Computed values

Ca3LaCo8P8 (P4/mmm)
functional: r2SCAN meta-GGA
ωp: 3.74 eV
root-mean-square Fermi velocity: 3.89 ×10⁵ m/s
λ × ρ0: 14.9 ×10⁻¹⁶ Ω m²
minimum plasma frequency: 3.41 eV
plasma frequency along the direction where it is highest: 3.90 eV
best-axis ρλ: 13.6 ×10⁻¹⁶ Ω m²

VAg (P4/nmm), constrained to the TiAg lattice
functional: DFT (PBEsol)
net magnetization: 0.46 μB/atom

ZnGePAs (R3m)
functional: HISS
remark: without LO-TO splitting
ω_max(Γ): 405 cm^-1

I4/mmm TiH2(101) on P63/m Ba4Ta2O9(0001)
functional: r²SCAN+rVV10 with HSE06 band edges
remark: this method failed a lab check: a barrier's change between two metals on one substrate
Ec − EF at the interface: 4.75 eV
EF − Ev at the interface: 0.85 eV

CaScO(BO3) (Pnma)
functional: r2SCAN meta-GGA
energy above the convex hull: 0.0 meV atom⁻¹
E_coh per atom: 6.74 eV/atom
crystal density: 3.29 g/cc

CuInSeS (I212121)
functional: r2SCAN meta-GGA
remark: may be too low, without LO-TO splitting
frequency of the highest phonon mode: 312 cm^-1

K2AuBi (Cmcm)
functional: r²SCAN + spin-orbit coupling
SOC-induced valence-band spin splitting: 0.00 meV
VB spin-splitting coefficient α: 0.00 eV Å
conduction-band spin splitting Δc: 0.00 meV
conduction-band spin-splitting coefficient α: 0.00 eV Å

CaScAgAu (F-43m)
functional: r2SCAN meta-GGA
abs. cross section per particle volume (small sphere in water, 400–700 nm): 38 μm²/μm³
abs. cross section per particle volume (small sphere in water, 700–1350 nm): 8.0 μm²/μm³

AgCuInGaTe4 (I-4)
functional: r²SCAN+rVV10
remark: without LO-TO splitting
ω_max(Γ): 204 cm^-1

V6AuAl5 (Immm)
functional: r²SCAN + spin-orbit coupling
MCA constant: 0.39 MJ/m³
magnetocrystalline anisotropy energy: 0.071 meV per magnetic atom

KBS2O8 (P4/ncc), 300 K
functional: r2SCAN meta-GGA
median group velocity of heat-carrying phonons along the direction of lowest thermal conductivity: 1.8 km/s
median phonon scattering time for heat-carrying modes in the direction of poorest heat conduction: 5.7 ps

SrPd2Sb2 (P4/nmm)
functional: r2SCAN meta-GGA
principal component of the electric field gradient at the strontium site: 1.06 ×10²¹ V/m²
ηQ(Sr): 0.00
magnitude of CQ(Sr): 7.84 MHz
highest ν_NQR(Sr): 1.31 MHz